Calculations on wurtsalt ZnZrN$_2$ (P3m1) with HISS yield a calculated band gap by HISS of 3.77 eV and a calculated excess of the least direct gap over the band gap by HISS of 0.81 eV.